Calculated properties

- orthorhombic GeSi5C2 (space group No. 38): MACE-MPA-0 (machine-learned potential) (remark: doubtful: it relaxed to a cell whose proportions differ from the given one's by over 8%) conventional cell volume 237.2 Å³, number of formula units Z 2, volume per atom 14.83 Å³
- triclinic LiB3S5 (space group No. 1): HSE volume of the conventional unit cell (Z = 1) 165.7 Å³
- orthorhombic Cr2Ir (space group No. 63): MACE-MPA-0 (machine-learned potential) volume of the unit cell 154.9 Å³, number of atoms in the cell 12
- Ta3Ti4 (space group I4/mmm): r²SCAN (remark: doubtful: it relaxed to a cell whose proportions differ from the given one's by over 8%) unit cell volume 244.4 Å³, number of formula units Z 2
- rhombohedral ZnCuSi2O6 (space group No. 146): r²SCAN unit cell volume (hexagonal axes) 268.1 Å³, number of atoms in the cell 30, volume per atom 8.937 Å³
- MgAuAl (space group F-43m): PET-OMAD-S (machine-learned potential) cell volume V 236.0 Å³, number of formula units Z 4
- ZnTe (zinc telluride): PBE+D3(BJ) cell volume V 225.4 Å³, number of atoms in the cell 8
- tetragonal ScAlN2 (space group No. 129): GGA-PBEsol volume of the unit cell (8 atoms) 79.01 Å³
- tetragonal Sc5NS4 (space group No. 87): r²SCAN unit cell volume (20 atoms) 330.4 Å³
- orthorhombic AuAg4 (space group No. 71): SCAN+rVV10 unit cell volume (Z = 2) 168.2 Å³
- orthorhombic La3LuNi4Sn2 (space group No. 38): PET-OMat-S (machine-learned potential) volume of the conventional unit cell 432.1 Å³, number of atoms in the cell 20
- trigonal Ba2La4Rh11 (space group No. 164): GGA-PBE volume of the conventional unit cell 356.0 Å³, number of formula units Z 1
- orthorhombic Mo2O3S3 (space group No. 35): PET-OMat-S+D3(BJ) (machine-learned potential) (remark: doubtful: it relaxed to a cell whose proportions differ from the given one's by over 8%) unit cell volume (16 atoms) 367.1 Å³, volume per atom 22.94 Å³
- tetragonal LiSbO2 (space group No. 129): r²SCAN+D3(BJ) cell volume V 102.0 Å³, number of atoms in the cell 8, volume per atom 12.75 Å³
- orthorhombic IrCoNiSi6 (space group No. 44): PET-OMat-S (machine-learned potential) cell volume V 249.9 Å³, number of formula units Z 2
- rhombohedral ScGaZnO4 (space group No. 160): GGA-PBE unit cell volume (hexagonal axes) 245.8 Å³, number of atoms in the cell 21, volume per atom 11.71 Å³